KZnBr3·2H2O (space group P21/c) by DFT (r2SCAN) → magnitude of the Zn quadrupole coupling constant 4.60 MHz, max. NQR freq. (Zn) 1.22 MHz
Ba2GdFeO6 (space group Fm-3m) by r²SCAN+U → magnitude of the O quadrupole coupling constant 6.09 MHz, max. NQR freq. (O) 1.83 MHz
Al<sub>4</sub>NiSr (space group No. 63) by DFT (r2SCAN) → magnitude of the Ni quadrupole coupling constant 5.05 MHz, max. NQR freq. (Ni) 2.73 MHz
La2CoIn (space group P4/mmm) by DFT (r2SCAN) → magnitude of the Co quadrupole coupling constant 11.2 MHz, max. NQR freq. (Co) 2.41 MHz, electric field gradient (EFG) V<sub>zz</sub> at indium nuclei -8.74 ×10²¹ V/m², EFG asymmetry (In) 0.00, magnitude of the In quadrupole coupling constant 163 MHz, max. NQR freq. (In) 27.2 MHz
In<sub>3</sub>K<sub>2</sub>CsBr<sub>6</sub> (space group No. 12) by r²SCAN+rVV10 → magnitude of the K quadrupole coupling constant 0.774 MHz, max. NQR freq. (K) 0.409 MHz
NaInTa(PO4)3 (space group R3c) by DFT (r2SCAN) → magnitude of the In quadrupole coupling constant 50.3 MHz, max. NQR freq. (In) 8.38 MHz, electric field gradient (EFG) V<sub>zz</sub> at tantalum nuclei -7.20 ×10²¹ V/m², EFG asymmetry (Ta) 0.00, magnitude of the Ta quadrupole coupling constant 552 MHz, max. NQR freq. (Ta) 118 MHz
La2MnAlS6 (space group P21/c) by DFT (r2SCAN) → magnitude of the Mn quadrupole coupling constant 9.18 MHz, max. NQR freq. (Mn) 2.44 MHz, electric field gradient (EFG) V<sub>zz</sub> at aluminum nuclei -3.50 ×10²¹ V/m², EFG asymmetry (Al) 0.96, magnitude of the Al quadrupole coupling constant 12.4 MHz, max. NQR freq. (Al) 3.30 MHz
Ru<sub>3</sub>CrSc<sub>2</sub> (space group No. 194) by DFT (r2SCAN) → magnitude of the Cr quadrupole coupling constant 11.5 MHz, max. NQR freq. (Cr) 5.75 MHz, electric field gradient (EFG) V<sub>zz</sub> at ruthenium nuclei 2.69 ×10²¹ V/m², EFG asymmetry (Ru) 0.29, magnitude of the Ru quadrupole coupling constant 29.9 MHz, max. NQR freq. (Ru) 8.83 MHz
V2Fe2Co2GaAl (space group P-4m2) by DFT (r2SCAN) → magnitude of the Al quadrupole coupling constant 0.147 MHz, max. NQR freq. (Al) 0.044 MHz
RbK2TbV2O8 (space group P-3m1) by DFT (r2SCAN) → magnitude of the K quadrupole coupling constant 0.891 MHz, max. NQR freq. (K) 0.446 MHz, electric field gradient (EFG) V<sub>zz</sub> at vanadium nuclei -2.66 ×10²¹ V/m², EFG asymmetry (V) 0.00, magnitude of the V quadrupole coupling constant 3.34 MHz, max. NQR freq. (V) 0.716 MHz
RuCo<sub>2</sub>HfB (space group No. 123) by DFT (r2SCAN) → magnitude of the Co quadrupole coupling constant 41.3 MHz, max. NQR freq. (Co) 8.83 MHz, electric field gradient (EFG) V<sub>zz</sub> at ruthenium nuclei -8.39 ×10²¹ V/m², EFG asymmetry (Ru) 0.00, magnitude of the Ru quadrupole coupling constant 93.3 MHz, max. NQR freq. (Ru) 28.0 MHz
Au<sub>4</sub>CuMg<sub>2</sub>La (space group No. 166) by DFT (r2SCAN) → magnitude of the Mg quadrupole coupling constant 6.39 MHz, max. NQR freq. (Mg) 1.92 MHz, electric field gradient (EFG) V<sub>zz</sub> at copper nuclei 0.98 ×10²¹ V/m², EFG asymmetry (Cu) 0.00, magnitude of the Cu quadrupole coupling constant 5.21 MHz, max. NQR freq. (Cu) 2.61 MHz
Zn<sub>3</sub>Ni<sub>2</sub>Zr<sub>3</sub> (space group No. 189) by DFT (r2SCAN) → magnitude of the Ni quadrupole coupling constant 21.4 MHz, max. NQR freq. (Ni) 10.7 MHz, electric field gradient (EFG) V<sub>zz</sub> at zinc nuclei -4.37 ×10²¹ V/m², EFG asymmetry (Zn) 0.80, magnitude of the Zn quadrupole coupling constant 12.9 MHz, max. NQR freq. (Zn) 3.52 MHz
Pd<sub>8</sub>LaBaB<sub>2</sub> (space group No. 191) by DFT (r2SCAN) → magnitude of the La quadrupole coupling constant 108 MHz, max. NQR freq. (La) 23.1 MHz, electric field gradient (EFG) V<sub>zz</sub> at boron nuclei -0.58 ×10²¹ V/m², EFG asymmetry (B) 0.00, magnitude of the B quadrupole coupling constant 0.574 MHz, max. NQR freq. (B) 0.287 MHz
Au<sub>4</sub>PdMg<sub>2</sub> (space group No. 139) by DFT (r2SCAN) → magnitude of the Pd quadrupole coupling constant 93.4 MHz, max. NQR freq. (Pd) 28.0 MHz
Th<sub>2</sub>InRb<sub>3</sub>Te<sub>6</sub> (space group No. 12) by r²SCAN+rVV10 → magnitude of the Th quadrupole coupling constant 737 MHz, max. NQR freq. (Th) 198 MHz
NiZr<sub>2</sub>Mg (space group No. 99) by DFT (r2SCAN) → magnitude of the Ni quadrupole coupling constant 5.18 MHz, max. NQR freq. (Ni) 2.59 MHz
TaAg<sub>3</sub>Ca<sub>2</sub>O<sub>6</sub> (space group No. 12) by DFT (r2SCAN) → magnitude of the Ta quadrupole coupling constant 1143 MHz, max. NQR freq. (Ta) 245 MHz
Ca2ScGaO (space group P4/mmm) by DFT (r2SCAN) → magnitude of the Sc quadrupole coupling constant 17.3 MHz, max. NQR freq. (Sc) 3.70 MHz, electric field gradient (EFG) V<sub>zz</sub> at gallium nuclei -3.11 ×10²¹ V/m², EFG asymmetry (Ga) 0.00, magnitude of the Ga quadrupole coupling constant 12.9 MHz, max. NQR freq. (Ga) 6.43 MHz
Sc<sub>4</sub>ON (space group No. 74) by DFT (r2SCAN) → magnitude of the N quadrupole coupling constant 0.181 MHz, max. NQR freq. (N) 0.141 MHz
Pu<sub>3</sub>NaK<sub>2</sub>O<sub>12</sub> (space group No. 166) by r²SCAN+U → magnitude of the Na quadrupole coupling constant 0.246 MHz, max. NQR freq. (Na) 0.123 MHz
CrSrTeO<sub>6</sub> (space group No. 163) by DFT (r2SCAN) → magnitude of the O quadrupole coupling constant 6.02 MHz, max. NQR freq. (O) 1.69 MHz
alpha′-CaB<sub>2</sub>H<sub>8</sub> by DFT (r2SCAN) → magnitude of the B quadrupole coupling constant 0.116 MHz, max. NQR freq. (B) 0.066 MHz
BaNd2NiO5 (space group Immm) by r²SCAN+U → magnitude of the Ni quadrupole coupling constant 47.2 MHz, max. NQR freq. (Ni) 23.6 MHz